Calculations on Co₃GeSi₂Ti₃ [P6̄] with LDA yield a cell volume V (Z = 1) of 111.8 Å³.
Calculations on Bi₂ClH₂I₃ [P3m1] with LDA yield a cell volume of 197.2 Å³ and a number of atoms in the cell of 8.